DFT results

[DFT-HSE06] Cu2CdSiTe3S [Pc]: unit cell volume (16 atoms) = 413.1 Å³
[r2SCAN+rVV10] K4U3TiS8 (potassium uranium titanium sulfide) [R-3m, No. 166]: unit cell volume (hexagonal axes, Z = 3) = 1212 Å³
[r2SCAN+rVV10] Tl4HgTe2Se [Iba2]: unit cell volume (Z = 4) = 1001 Å³, volume per atom = 31.29 Å³
[DFT-r2SCAN] ScNbB3 (scandium niobium boride) [Cmcm, No. 63]: unit cell volume = 210.4 Å³, number of atoms in the cell = 20
[DFT-r2SCAN] Zr3H4 (zirconium hydride) [Fd-3m, No. 227]: unit cell volume = 652.4 Å³, number of atoms in the cell = 56
[PET-OMat-S (machine-learned potential)] UAgP2 [I4/mmm]: unit cell volume (16 atoms) = 288.9 Å³, volume per atom = 18.06 Å³
[DFT-r2SCAN] Ge2IrO6 [P42/mnm, No. 136]: unit cell volume = 176.8 Å³, number of formula units Z = 2
[RPBE] In3AlP4 (indium aluminum phosphide) [I212121, No. 24]: unit cell volume = 822.2 Å³, number of atoms in the cell = 32, volume per atom = 25.69 Å³
[DFT-r2SCAN] BeZnGeSiAs4 [I-4, No. 82]: unit cell volume = 330.4 Å³, number of atoms in the cell = 16
[r2SCAN+rVV10] intermetallic Sc5Bi4 [I4/m, No. 87]: unit cell volume (18 atoms) = 530.6 Å³
[DFT-PBE] intermetallic MnFe2 [P-3m1, No. 164]: unit cell volume (Z = 1) = 33.89 Å³
[r2SCAN+rVV10] Sr3La2I12 [P6/m]: unit cell volume = 1127 Å³, number of formula units Z = 1